Simulation summary

a-Ge$_{47}$S$_{29}$Te$_{24}$ by r2SCAN+rVV10 (remark: a learned potential made the glass; its conductivities tend to be high) => Cahill minimum lattice thermal conductivity at 300 K 0.37 W/m·K, Cahill minimum lattice thermal conductivity κ$_{min}$ at high temperature 0.38 W/m·K, longitudinal acoustic (LA) sound velocity v$_{LA}$ 2.89 km/s, shear wave velocity 1.64 km/s
SrB$_2$Se$_6$ (Cmc2$_1$, orthorhombic) by r2SCAN+rVV10 => electron effective mass m$_n$* (density of states) 1.1 m0, effective conduction band density of states (300 K) 2.9e+19 cm⁻³, gap to the next-higher conduction band 0.23 eV, effective mass of a hole (m*$_h$) 1.8 m0, DOS effective mass m*$_{DOS}$ (holes) 4.5 m0, effective valence band density of states (300 K) 2.4e+20 cm⁻³
In$_2$Au$_2$Sc (Pmmn, orthorhombic) by DFT (r2SCAN) => E$_{form}$ -0.6 eV atom⁻¹
SrMgInSn2 (I-4m2) by DFT (r2SCAN) => elastic tensor component C$_{11}$ 70.6 GPa, elastic tensor component C$_{12}$ 21.5 GPa, elastic tensor component C$_{13}$ 32.2 GPa, elastic tensor component C$_{33}$ 62.3 GPa, elastic tensor component C$_{44}$ 3.3 GPa, elastic tensor component C$_{66}$ 15.2 GPa
TaLiSiO$_5$ (P2$_1$/c, monoclinic) by DFT (r2SCAN) => lattice thermal conductivity along the most conductive direction at 300 K (BTE, r2SCAN) 9.58 W/m·K
Sr$_8$AsP$_3$Cl$_4$ (R-3m, rhombohedral) by r2SCAN+rVV10 => minimum Sr–P interatomic distance 2.99 Å, minimum Sr–As interatomic distance 3.02 Å, minimum Sr–Cl interatomic distance 3.19 Å
TlCs$_2$As (Amm2, orthorhombic) by r2SCAN+rVV10 (remark: has imaginary modes) => most negative phonon frequency -9 cm⁻¹, ω$_{max}$ 163 cm⁻¹, highest long-wavelength LO phonon frequency ω$_{LO}$ 163 cm⁻¹
amorphous Si70Al22Zr8 oxynitride with 44% N by r2SCAN+rVV10 (remark: a learned potential made the glass) => volumetric mass density 3.11 g/cm3
Mg$_2$CaSe$_3$ (Immm, orthorhombic) by DFT (r2SCAN) => calculated hydrostatic deformation potential of the lowest direct gap (dE/d ln V) -4.29 eV, bulk modulus 59.9 GPa
orthorhombic manganese germanium nitride by hybrid DFT (HSE06) => calculated lowest direct bandgap 3.18 eV
Bi$_2$RhCa$_2$ (C2/m, monoclinic) by r2SCAN+rVV10 => reflectance dip wavelength 390 nm, reflectance at the local minimum of the reflection spectrum 35 %
ErMoO4Cl (C2/m), Cl on O's site, site 8j at 0.2 0.31 0.15, in the growth that favours it most by r2SCAN with HSE06 band edges (remark: further charges may be stable) => defect formation energy E^f for a mid-gap Fermi level 1.09 eV
CuAlS$_2$(110) [I-42d]/Mg$_3$Nb$_6$O$_{11}$(11-20) [P-3m1] interface by r2SCAN+rVV10 => work per unit area to separate the interface into two free surfaces 1.41 J/m^2, d$_{min}$ (film–substrate) 1.76 Å, potential step due to the interface dipole 1.29 eV
Ti$_6$Si$_2$B (P-62m, hexagonal) by DFT (r2SCAN) => reflectance dip wavelength 520 nm, reflectance at the local minimum of the reflection spectrum 40 %
ScPd$_3$(111) [Pm-3m]/Pd(111) [Fm-3m] interface by r2SCAN+rVV10 => work per unit area to separate the interface into two free surfaces 3.99 J/m^2, d$_{min}$ (film–substrate) 2.75 Å, contact potential difference -0.790 eV
aluminum telluride (I4$_1$md, tetragonal) by mBJ => m$_e$* 0.45 m0
ZnCd$_3$Mg$_2$O$_6$ (C2, monoclinic) by DD-RSH-CAM => calculated bandgap 4.0 eV
C$_4$H$_9$NO$_2$ (C2/c, monoclinic) by r2SCAN+rVV10 => average Bader charge of C 0.50 e, average Bader charge of H 0.20 e, average Bader charge of O -1.29 e, average Bader charge of N -1.17 e
TiRh2Pt5 (Pbam) by DFT (r2SCAN) => Re ε$_r$ at 633 nm wavelength -17, imaginary part of the relative permittivity at 633 nm 41
GaInMn$_4$C$_2$ (P-6m2, hexagonal) by DFT (r2SCAN) => average Bader charge of Mn 0.83 e, average Bader charge of In -0.22 e, average Bader charge of Ga -0.31 e, average Bader charge of C -1.39 e
NaCl-type terbium antimonide by r2SCAN + spin-orbit coupling (remark: The undoped crystal's own electrons and holes change the coefficient by 10 μV/K or more up to 10²¹ per cm³ at 300 K, up to 10²¹ at 600 K and up to 10²¹ at 900 K, and the second set's often at heavier doping and lower temperature too. Those values, of which some even have their sign reversed, hang on the overlap, and on giving electrons and holes the same relaxation time. r2SCAN can close a real gap. In the DFT code and without spin-orbit coupling, HSE06 gives these bands no gap) => n$_i$ at 300 K 4.7e+20 cm⁻³, n$_i$ at 600 K 4.9e+20 cm⁻³, n$_i$ at 900 K 5.2e+20 cm⁻³
IrMgY$_2$O$_6$ (P2$_1$/c, monoclinic) by DFT (r2SCAN) => yttrium 4d occupation number per atom 1.2, Y 4d-band center vs. VBM (occupied states) -4.36 eV, iridium 5d occupation number per atom 6.7, Ir 5d-band center vs. VBM (occupied states) -3.53 eV, oxygen 2p occupation number per atom 5.0, O 2p-band center vs. VBM (occupied states) -3.89 eV
cesium beryllium phosphate (Pnma, orthorhombic) by DFT (r2SCAN) (remark: has imaginary modes; without LO-TO splitting) => highest Γ-point phonon frequency 1206 cm⁻¹
cadmium diphosphide (Pna2$_1$, orthorhombic), +1.2% biaxial strain in the (001) plane by DFT (r2SCAN) => ΔE vs. the undeformed cell 2.109 meV atom⁻¹, average of the two in-plane principal stresses (tension taken as positive) 1.191 GPa
CdBiBr (Cm, monoclinic) by r2SCAN+rVV10 => m$_e$* 0.21 m0
Sn$_2$Zn$_2$Sb$_3$P (C2, monoclinic) by HSE06 + spin-orbit coupling => electrical conductivity per relaxation time σ/τ of the undoped material at 300 K 2.3e-05 ×10¹⁸ per Ω m s, electrical conductivity per relaxation time σ/τ of the undoped material at 600 K 0.015 ×10¹⁸ per Ω m s, electrical conductivity per relaxation time σ/τ of the undoped material at 900 K 0.18 ×10¹⁸ per Ω m s
Cr(110) [Im-3m]/LaAlO$_3$(110) [Pm-3m] interface by r2SCAN+rVV10 (remark: this method failed a lab check: work of separation) => work per unit area to separate the interface into two free surfaces 2.13 J/m^2
Al$_2$CN (Pm, monoclinic) by DFT (r2SCAN) => ω$_p$,a 0.49 eV, plasma frequency for light polarized along b 6.11 eV, intraband plasma frequency for c-axis polarisation 0.45 eV
lithium pyrophosphate (P-1, triclinic), at 300 K by DFT (r2SCAN) => 100 × F$_{cubic}$/F$_{harmonic}$ at classical thermal displacements 14, percent 4-phonon contribution to τ⁻¹ of heat-carrying phonons 16, percent of lattice heat conduction due to interband phonon tunneling 9
BaSn2 (P-3m1), electrons by r2SCAN + spin-orbit coupling (remark: The undoped crystal's own electrons and holes change the coefficient by 10 μV/K or more up to 10²⁰ per cm³ at 300 K, up to 10²⁰ at 600 K and up to 10²⁰ at 900 K, and the second set's often at heavier doping and lower temperature too. Those values, of which some even have their sign reversed, hang on the overlap, and on giving electrons and holes the same relaxation time. r2SCAN can close a real gap. HSE06 gives these bands no gap) => S at carrier concentration 1e+18 cm⁻³ and T = 300 K 56 μV/K, S at carrier concentration 1e+19 cm⁻³ and T = 300 K 20 μV/K, S at carrier concentration 1e+20 cm⁻³ and T = 300 K -116 μV/K, S at carrier concentration 1e+21 cm⁻³ and T = 300 K -41 μV/K
GaUI6 (C2/m) by r2SCAN+rVV10 => U spin moment magnitude (with SOC) 1.64 μ_B
Mg$_3$Te$_2$S (Cc, monoclinic), +1.5% biaxial strain in the (001) plane by M05-2X => calculated bandgap 5.0 eV